DFT results

| Crystal | Space group | Method | Cell volume [Å³] | Number of formula units Z | Volume per atom [Å³] |
|---|---|---|---|---|---|
| MgZn3Se2TeS | Cm | PET-OMat-S (machine-learned potential) | 400.0 | 2 | 25.00 |